Calculated properties

formula & space group & method & result \\
\hline
Cu2ZrSeS2 & C2/m & DFT (r2SCAN) & electron mass (along b) 0.42 m_e; electron mass (at 12° from [101]) 1.1 m_e; electron mass (at 25° from c) 2.5 m_e \\
Pd14InTe & P4/mmm & DFT (r2SCAN) & plasma frequency 3.32 eV; rms Fermi velocity 2.82 ×10⁵ m/s; resistivity times mean free path 14.4 ×10⁻¹⁶ Ω m²; lowest plasma frequency 3.18 eV; highest plasma frequency 3.57 eV; resistivity times mean free path along best axis 12.5 ×10⁻¹⁶ Ω m² \\
BaCaPtO3 & C2/m & DFT (r2SCAN) & field gradient Vzz (Ba) -5.86 ×10²¹ V/m²; field gradient's asymmetry (Ba) 0.37; quadrupole coupling size (Ba) 33.4 MHz; highest NQR line (Ba) 17.1 MHz; field gradient Vzz (Ca) -2.48 ×10²¹ V/m²; field gradient's asymmetry (Ca) 0.20 \\
Ta6Ga5 & P6_3/mmc & DFT (r2SCAN) & volume 16.9 Å³ per atom \\
Y2Bi & I4/mmm & r2SCAN+rVV10 & shear modulus 33.1 GPa; Young's modulus 83.0 GPa; Poisson ratio 0.25; density 7.30 g/cm³; hydrostatic bulk modulus 55.2 GPa; universal anisotropy index 0.40 \\
Fe3Cr2V(PO4)6 & P1 & r2SCAN+U & electrons per atom (filled shells, P 3p) 1.0; band centre from the valence band top (filled shells, P 3p) -6.85 eV; electrons per atom (filled shells, O 2p) 5.1; band centre from the valence band top (filled shells, O 2p) -4.63 eV \\
Rb2Li2GeO4 & P-1 & DFT (r2SCAN) & gap slope with pressure 99.8 meV/GPa; computed gap slope with log volume -4.69 eV; computed least direct gap slope with log volume -4.58 eV; hydrostatic bulk modulus 47.0 GPa \\
NaCa2HgF8 & Pmmm & hybrid DFT (HSE06) & sizes of the largest moments within atomic spheres (Hg) 0.33 μB; sizes of the largest moments within atomic spheres (F) 0.17 μB \\